First-principles data

## SrH4O2Cl2 (space group C2/m)
HSE06 results
remark: doubtful: it relaxed to a cell whose proportions differ from the given one's by over 8%
cell volume V: 338.6 Å³
number of formula units Z: 2

## ordered Sn0.5Ge0.5F4 (space group C2/m)
PET-MAD-S 1.6+D3(BJ) (machine-learned potential) results
cell volume (20 atoms): 244.6 Å³

## KAlTe2 (space group I-42d)
r2SCAN+rVV10 results
unit cell volume (Z = 4): 562.7 Å³

## CdIn2SiAs4 (space group I-42m)
PET-OMAD-S (machine-learned potential) results
unit-cell volume (Z = 2): 415.4 Å³

## Ca3Al2O6 (space group I4/mmm)
PBEsol results
conventional cell volume: 250.8 Å³
number of formula units Z: 2
volume per atom: 11.40 Å³

## GeW2O7 (space group C2)
r2SCAN+U+rVV10 results
cell volume: 879.2 Å³
number of formula units Z: 8
volume per atom: 10.99 Å³

## Ni2PdGa2 (space group P4/mbm)
r2SCAN results
unit cell volume (10 atoms): 128.3 Å³

## AsSb5 (space group Cm)
rev-vdW-DF2 results
volume of the conventional unit cell (12 atoms): 371.0 Å³

## Ta3IrB4 (space group Pmmm)
PBE results
cell volume V: 88.00 Å³
number of atoms in the cell: 8

## Ca5AuZn4 (space group P4/mmm)
PET-MAD-S 1.6 (machine-learned potential) results
conventional cell volume: 242.1 Å³
number of formula units Z: 1

## Hf2Ta2CN3 (space group P3m1)
optB88-vdW results
unit-cell volume: 90.87 Å³
number of atoms in the cell: 8

## MnFe3Si4 (space group R3)
PBEsol results
conventional cell volume (hexagonal axes, Z = 3): 258.7 Å³
volume per atom: 10.78 Å³